Q: What does SevenNet-0+D3(BJ) (machine-learned potential) give for AsOBr (P4/nmm)?
A: The cell volume is 111.4 Å³ and the number of formula units Z is 2.

Task: estimate the HSE06+D3(BJ) result for Hf$_3$TaS$_6$TeSe (Cm).
Answer: cell volume V 518.4 Å³ and number of formula units Z 2

Task: estimate the r2SCAN+rVV10 result for LiCu2Au8 (C2/m).
Answer: cell volume 349.4 Å³ and number of formula units Z 2

Q: What does SevenNet-l3i5 (machine-learned potential) give for Co$_3$Ni$_8$ (C2/m)?
A: The cell volume is 237.8 Å³ and the number of atoms in the cell is 22.

Task: estimate the PET-OMat-S (machine-learned potential) result for Hf$_4$Zr$_2$CN$_5$ (C2/m).
Answer: volume of the unit cell 287.5 Å³, number of formula units Z 2 and volume per atom 11.98 Å³

Q: What does r2SCAN meta-GGA give for LiSiC$_2$ (P-4n2)?
A: The cell volume V (Z = 8) is 486.4 Å³.

Q: What does r2SCAN meta-GGA give for TiV$_2$Mo$_3$B$_4$ (Amm2)?
A: The unit-cell volume is 215.6 Å³ and the number of atoms in the cell is 20.

Task: estimate the r2SCAN meta-GGA result for RbCdBiBr$_5$Cl (P1).
Answer: cell volume V (Z = 1) 339.3 Å³